Simulation summary

Within PET-OMat-S (machine-learned potential), Pt10PdAu [C2/m] is found to have a unit cell volume (Z = 2) of 377.7 Å³.

Within DFT-r2SCAN, Y₂MoN₄ [#70] is found to have a unit cell volume of 829.4 Å³ and a number of formula units Z of 8.

KMgAs [#186] was studied in DFT-PBEsol, where its unit cell volume equals 194.2 Å³ and its number of formula units Z equals 2.

CaCdC₂O₆ [#148] was studied in PET-MAD-S 1.6 (machine-learned potential), where its unit cell volume (hexagonal axes) equals 356.2 Å³ and its number of formula units Z equals 3.

Within r2SCAN+U+rVV10, SrNiTeO₆ [#149] is found to have a unit cell volume of 117.4 Å³ and a number of formula units Z of 1.

CuAu-ordered InGaP₂ was studied in SevenNet-0 (machine-learned potential), where its unit cell volume equals 93.96 Å³ and its number of formula units Z equals 1.

V₂Rh₃Ir₃ [#187] was studied in PET-MAD-S 1.6 (machine-learned potential), where its unit cell volume equals 109.1 Å³ and its number of atoms in the cell equals 8.

Ta4W4Mo [P-3m1] was studied in DFT-r2SCAN, where its unit cell volume equals 149.8 Å³, its number of formula units Z equals 1 and its volume per atom equals 16.64 Å³.

Al₂Se₅ [#12] was studied in r2SCAN+rVV10, where its unit cell volume (14 atoms) equals 349.3 Å³.

Within DFT-r2SCAN, Al₃B₂ [#166] is found to have a unit cell volume (hexagonal axes, 15 atoms) of 176.5 Å³.

CdZnSeTe [#156] was studied in PBE+D3(BJ), where its unit cell volume equals 113.8 Å³ and its number of formula units Z equals 1.

Within PET-OMat-S (machine-learned potential), Na₂Cd₂CTe [#25] is found to have a unit cell volume of 154.4 Å³, a number of formula units Z of 1 and a volume per atom of 25.73 Å³.

Within SevenNet-l3i5+D3(BJ) (machine-learned potential), AlInGa₄N₆ [#8] is found to have a unit cell volume of 286.2 Å³ and a number of atoms in the cell of 24.

La₅Rh₂Bi [#140] was studied in DFT-r2SCAN, where its unit cell volume (Z = 4) equals 948.2 Å³.

Within DFT-r2SCAN, MnCoSi [#62] is found to have a unit cell volume (Z = 4) of 144.0 Å³ and a volume per atom of 12.00 Å³.

Ga₂Al₄P₂SbAs₃ [#1] was studied in DFT-PBEsol, where its unit cell volume equals 274.0 Å³ and its number of formula units Z equals 1.

Zn3Te2Cl2 [I213] was studied in PBE0-1/3+SOC, where its unit cell volume equals 744.3 Å³, its number of atoms in the cell equals 28 and its volume per atom equals 26.58 Å³.

Within DFT-r2SCAN, KNaSn2Br6 [R3] is found to have a unit cell volume (hexagonal axes) of 1069 Å³ and a number of formula units Z of 3.

Within DFT-PBE, Li₃Ag [#225] is found to have a unit cell volume (16 atoms) of 271.2 Å³ and a volume per atom of 16.95 Å³.

La₂Cu [#12] was studied in DFT-r2SCAN, where its unit cell volume (12 atoms) equals 349.3 Å³.

Ti₃Ni [#223] was studied in MACE-MPA-0 (machine-learned potential), where its unit cell volume (Z = 2) equals 120.1 Å³.

Ti₅O [#15] was studied in DFT-r2SCAN, where its unit cell volume equals 356.9 Å³, its number of atoms in the cell equals 24 and its volume per atom equals 14.87 Å³.

Within DFT-r2SCAN, Nd₄Si₂O₇Te₂S [#141] is found to have a unit cell volume (128 atoms) of 2231 Å³.

Within DFT-r2SCAN, Pb₂GaSbO₆ [#146] is found to have a unit cell volume (hexagonal axes, Z = 3) of 505.2 Å³.

Within DFT-PBEsol, La5Si3 [P63/mcm] is found to have a unit cell volume of 456.1 Å³ and a number of formula units Z of 2.

SiTi [#225] was studied in PET-MAD-S 1.6 (machine-learned potential), where its unit cell volume (8 atoms) equals 129.3 Å³.

Within SevenNet-l3i5 (machine-learned potential), Fe₈Co₄GaGe₃ [#215] is found to have a unit cell volume of 187.9 Å³ and a number of formula units Z of 1.

C14H12O2S2 [P-1] was studied in r2SCAN+rVV10, where its unit cell volume (60 atoms) equals 584.4 Å³ and its volume per atom equals 9.740 Å³.

Li6BeO4 [P63mc] was studied in DFT-r2SCAN, where its unit cell volume (Z = 2) equals 167.0 Å³ and its volume per atom equals 7.590 Å³.

Within DFT-r2SCAN, BaAuP [#119] is found to have a unit cell volume of 309.7 Å³ and a number of atoms in the cell of 12.

Li2MgBr4 [I-42m] was studied in r2SCAN+rVV10, where its unit cell volume equals 385.0 Å³ and its number of atoms in the cell equals 14.

Within PET-OMat-S (machine-learned potential), BaCu₂Sb₂ [#129] is found to have a unit cell volume (10 atoms) of 239.6 Å³ and a volume per atom of 23.96 Å³.